DFT results

Within AM05, hexagonal RbBaP (P63/mmc) is found to have a minimum optical phonon frequency ω_min at the Γ point (imaginary modes negative) of 50.33 cm⁻¹.

rhombohedral Ni3C (-1% uniaxial strain along [11-20]) was studied in DFT (PBEsol), where its minimum optical phonon frequency ω_min at the Γ point (imaginary modes negative) equals 136.0 cm⁻¹.

Within DFT (PBEsol), Ca2RhGaN (P4/mmm) is found to have a minimum optical phonon frequency ω_min at the Γ point (imaginary modes negative) of 15.83 cm⁻¹.

PdSn2 (Pnnm) was studied in DFT (PBEsol), where its minimum optical phonon frequency ω_min at the Γ point (imaginary modes negative) equals 42.00 cm⁻¹.

monoclinic Ag2In2SeS3 (C2) was studied in DFT (r2SCAN), where its minimum optical phonon frequency ω_min at the Γ point (imaginary modes negative) equals 26.20 cm⁻¹.

Within DFT (r2SCAN), orthorhombic Cd2Al2O5 (Ima2) (on the lattice of Ca2Al2O5) is found to have a minimum optical phonon frequency ω_min at the Γ point (imaginary modes negative) of -141.9 cm⁻¹, an ε∞ (isotropic average) of 3.888 and a n∞ (orientational average) of 1.972.

rhombohedral Sr3GeN3 (R-3) was studied in DFT (r2SCAN), where its minimum optical phonon frequency ω_min at the Γ point (imaginary modes negative) equals 89.52 cm⁻¹, its directionally averaged lattice thermal conductivity κL at 300 K equals 4.866 W/m-K, its κL (⊥ c, 300 K) equals 5.061 W/m-K, its phonon thermal conductivity along the c-axis at 300 K equals 4.475 W/m-K and its orientation-averaged phonon thermal conductivity at 300 K for isotopically pure material equals 4.886 W/m-K.

FrGaO2 (I-42d) (-2.4% biaxial strain in the (001) plane) was studied in r2SCAN+D3(BJ)-ATM, where its minimum optical phonon frequency ω_min at the Γ point (imaginary modes negative) equals 25.90 cm⁻¹, its ε∞ (isotropic average) equals 3.533, its n∞ (orientational average) equals 1.880 and its ne − no equals -0.002.

HfNbRh6 (P4/mmm) was studied in DFT (PBEsol), where its minimum optical phonon frequency ω_min at the Γ point (imaginary modes negative) equals 123.2 cm⁻¹, its basal-plane ρe-ph at 300 K equals 8.251 μΩ-cm, its e-ph resistivity at 300 K (I ∥ c) equals 10.51 μΩ-cm, its electron-phonon coupling parameter equals 0.247 and its mean free path of electrons at 300 K equals 11.68 nm.

Within PET-OMat-S (machine-learned potential), monoclinic BaScCuTe3 (P21/m) is found to have a minimum optical phonon frequency ω_min at the Γ point (imaginary modes negative) of 32.97 cm⁻¹, a directionally averaged lattice thermal conductivity κL at 300 K of 0.943 W/m-K and an orientation-averaged phonon thermal conductivity at 300 K for isotopically pure material of 0.946 W/m-K.

Within DFT (PBEsol), AlPO4 (F-43m) (on the lattice of AlVO4) is found to have a minimum optical phonon frequency ω_min at the Γ point (imaginary modes negative) of 182.5 cm⁻¹.

Within DFT (r2SCAN), rhombohedral RbNa2LaI6 (R3) is found to have a minimum optical phonon frequency ω_min at the Γ point (imaginary modes negative) of 28.51 cm⁻¹, an ε∞ (isotropic average) of 3.203, a n∞ (orientational average) of 1.790 and a ne − no of -0.002.

Ni3N (P6322) (-1.2% biaxial strain in the (10-10) plane) was studied in PET-OMAD-S (machine-learned potential), where its minimum optical phonon frequency ω_min at the Γ point (imaginary modes negative) equals 162.2 cm⁻¹.

orthorhombic In2Ga2AlAs5 (Imm2) (on the lattice of In2Ga2AlSb5) was studied in DFT (r2SCAN), where its minimum optical phonon frequency ω_min at the Γ point (imaginary modes negative) equals 53.22 cm⁻¹.

hexagonal LiNbO2 (P63/mmc) (+2.4% biaxial strain in the (11-20) plane) was studied in DFT (PBEsol), where its minimum optical phonon frequency ω_min at the Γ point (imaginary modes negative) equals 58.71 cm⁻¹.

orthorhombic Ti2Mg (Cmcm) (on the lattice of Ti2In) was studied in DFT (r2SCAN), where its minimum optical phonon frequency ω_min at the Γ point (imaginary modes negative) equals 65.21 cm⁻¹.

monoclinic PtAu3 (C2/m) (-1.2% biaxial strain in the (001) plane) was studied in DFT (PBEsol), where its minimum optical phonon frequency ω_min at the Γ point (imaginary modes negative) equals 70.45 cm⁻¹.

Within DFT (PBEsol), tetragonal NiIn2 (P4/mmm) is found to have a minimum optical phonon frequency ω_min at the Γ point (imaginary modes negative) of 77.84 cm⁻¹.

Within DFT (PBEsol), orthorhombic Mg5SSe4 (Immm) is found to have a minimum optical phonon frequency ω_min at the Γ point (imaginary modes negative) of 89.85 cm⁻¹, an ε∞ (isotropic average) of 6.403, a directionally averaged lattice thermal conductivity κL at 300 K of 6.298 W/m-K, an orientation-averaged phonon thermal conductivity at 300 K for isotopically pure material of 6.403 W/m-K and a n∞ (orientational average) of 2.530.

Within DFT (r2SCAN), tetragonal Cs2TiBr5I (I4mm) (+0.5% biaxial strain in the (110) plane) is found to have a minimum optical phonon frequency ω_min at the Γ point (imaginary modes negative) of 28.81 cm⁻¹, an ε∞ (isotropic average) of 3.713 and a n∞ (orientational average) of 1.927.

Within vdW-DF, tetragonal CuO (P42/mmc) is found to have a minimum optical phonon frequency ω_min at the Γ point (imaginary modes negative) of 153.1 cm⁻¹.

rhombohedral CdHgZn3S5 (R3m) was studied in DFT (r2SCAN), where its minimum optical phonon frequency ω_min at the Γ point (imaginary modes negative) equals 24.39 cm⁻¹, its directionally averaged lattice thermal conductivity κL at 300 K equals 2.539 W/m-K, its κL (⊥ c, 300 K) equals 3.415 W/m-K and its orientation-averaged phonon thermal conductivity at 300 K for isotopically pure material equals 2.619 W/m-K.

orthorhombic perovskite YInO3 was studied in MACE-MPA-0 (machine-learned potential), where its minimum optical phonon frequency ω_min at the Γ point (imaginary modes negative) equals 50.69 cm⁻¹.

tetragonal GePbCSn (P-4m2) was studied in MACE-MPA-0 (machine-learned potential), where its minimum optical phonon frequency ω_min at the Γ point (imaginary modes negative) equals 36.75 cm⁻¹.